Calculated properties

r2SCAN predicts that hexagonal BiPt3O8 [P6_3mc] has a zz component of the Bi electric-field-gradient tensor in its principal axis system of -16.6 ×10²¹ V/m², an electric field gradient asymmetry η at the bismuth nucleus of 0.00, a modulus of the bismuth nuclear quadrupole coupling e²Qq/h of 170 MHz and a highest ν_NQR(Bi) of 28.3 MHz.